DFT results

compound	symmetry	theory	result
hexagonal Pb2W	P6_222	PET-OMAD-S (machine-learned potential)	unit cell volume (9 atoms) 195.6 Å³
hexagonal CdNb4C2As	P-6m2	PET-OMAD-S (machine-learned potential)	unit cell volume 118.5 Å³; number of formula units Z 1; volume per atom 14.81 Å³
rhombohedral potassium hexafluoroarsenate	R-3m	MACE-MPA-0 (machine-learned potential)	unit cell volume (hexagonal axes, 24 atoms) 385.4 Å³
orthorhombic Cu2Na4PSb	Amm2	r²SCAN	unit cell volume 350.2 Å³; number of formula units Z 2
TiWO5	Pmc21	PET-OMAD-S (machine-learned potential)	unit cell volume 228.9 Å³; number of atoms in the cell 14
triclinic Re2Ta2CrO15	P-1	r²SCAN+rVV10	unit cell volume (40 atoms) 525.2 Å³
orthorhombic Ge5Sn	Imm2	PET-OMat-S (machine-learned potential)	unit cell volume 311.0 Å³; number of atoms in the cell 12
NbRh3	Pm-3m	revPBE	unit cell volume 59.81 Å³; number of formula units Z 1; volume per atom 14.95 Å³
Cr6PdPtN2	Fm-3m	HSE12s	unit cell volume 442.1 Å³; number of atoms in the cell 40
monoclinic MgPb3K8Cl16	C2/m	r²SCAN+rVV10	unit cell volume (Z = 2) 1651 Å³
hexagonal tungsten phosphide	P6_3/mmc	PET-MAD-S 1.6 (machine-learned potential)	unit cell volume 58.05 Å³; number of formula units Z 2
tetragonal ZnCdO2	I-42d	r²SCAN	unit cell volume 221.3 Å³; number of formula units Z 4
orthorhombic aluminum oxyhydroxide	Pmn2_1	HSE06+D3	unit cell volume (8 atoms) 55.04 Å³
hexagonal strontium digallide	P6/mmm	SevenNet-0 (machine-learned potential)	unit cell volume 79.04 Å³; number of atoms in the cell 3
Sr2SnNbO6	P4/mmm	GGA-PBE	unit cell volume (Z = 1) 139.2 Å³
Zn2ZrTiSn2O10	Cm	rigid-ion Morse (force field)	unit cell volume 409.0 Å³; number of formula units Z 2
Au4HgTl2	R-3m	r²SCAN	unit cell volume (hexagonal axes, Z = 3) 477.3 Å³
LaTaO4	Cmmm	LAK	unit cell volume (Z = 2) 181.4 Å³
trigonal Cd2MgO3	P3m1	GGA-PBEsol	unit cell volume 88.60 Å³; number of atoms in the cell 6; volume per atom 14.77 Å³
tetragonal VNbCu6Te8	P-4m2	MACE-MPA-0 (machine-learned potential)	unit cell volume 432.5 Å³; number of atoms in the cell 16
tetragonal Sn2Ru	I4/mcm	r²SCAN+rVV10	unit cell volume (12 atoms) 232.1 Å³; volume per atom 19.34 Å³
rhombohedral Cd4CsAs3	R-3m	r²SCAN	unit cell volume (hexagonal axes) 680.2 Å³; number of atoms in the cell 24
trigonal ScAcTeO6	P312	MACE-MPA-0 (machine-learned potential)	unit cell volume 136.0 Å³; number of atoms in the cell 9; volume per atom 15.11 Å³
SrCdHf2S6	P-31m	r²SCAN+rVV10	unit cell volume 246.2 Å³; number of atoms in the cell 10